DFT results

At the hybrid DFT (HSE06) level, BaSrCa₂Te₄ in No. 194 shows a computed least direct gap of 3.07 eV.
At the hybrid DFT (HSE06) level, SrYb₂F₆ in No. 174 shows a computed least direct gap of 2.10 eV.
According to DFT (r2SCAN), PbGeF₆ in No. 225 has a computed least direct gap of 6.12 eV.
At the hybrid DFT (HSE06) level, Ba₂GeTe₂Se₂ in No. 11 shows a computed least direct gap of 1.57 eV.